Within rev-vdW-DF2, NdB (Cmcm) (remark: 4f moments left out) is found to have a total magnetic moment of 0.00 μB/formula unit.
Within PBEsol, FeAu3 (Pm-3m) (remark: not the ground state) is found to have a total spin moment of 3.06 μB/formula unit.
MgAl5 (P6/mmm) was studied in r2SCAN+rVV10, where its total magnetic moment equals 0.00 μB per formula unit.
Within r2SCAN+rVV10, Cu3VS3 (P42/mnm) is found to have a total spin moment of 0.00 μB/formula unit.
Within r²SCAN, K2SiP2 (Ibam) is found to have a magnetic moment per formula unit of 0.00 μB.
USiSe (I4/mmm) was studied in r²SCAN, where its total spin moment equals 2.04 μB/formula unit.
WTi2ReS8 (P-6m2) was studied in PBE+rVV10L (remark: another spin order may be lower), where its total magnetization per formula unit equals 0.52 μ_B.
Within HSE06, Cr4AgZnTe4Se4 (Imm2) (remark: another spin order may be lower) is found to have a total magnetic moment of 11.39 μB per formula unit.
Within PW91, MgCdCo4O6 (P3m1) (remark: another spin order may be lower) is found to have a total magnetic moment of 12.03 μB per formula unit.
Within rMGGAC, antiperovskite FeCo3N (remark: doubtful) is found to have a magnetic moment of 1.05 μB per formula unit.
MgHgPO4 (P-1) was studied in r²SCAN, where its net magnetic moment equals 0.00 μB per formula unit.
Hf2TiMnAl3 (P6mm) was studied in PBEsol (remark: another spin order may be lower), where its net moment per formula unit equals 1.11 μB.
CoReN2 (Pmm2) was studied in r²SCAN (remark: the magnetic order is undecided), where its total magnetic moment per formula unit equals 2.0 μB.
Na2Co2SeO6 (C2/m) was studied in PBE+U, where its total magnetic moment per formula unit equals 0.00 μB.
Within PBE, InAlS2 (Fdd2) is found to have a magnetic moment per formula unit of 0.00 μB.
CoAg (P4/nmm) was studied in PBEsol (remark: another spin order may be lower), where its magnetic moment per formula unit equals 1.65 μB.